Simulation summary

DFT-r2SCAN run on tetragonal TaAs (tantalum arsenide) (I41md, tetragonal), uniaxial [100] strain of +2% finished: strain energy Es = 3.729 meV/atom, uniaxial normal stress (compression negative) = 3.717 GPa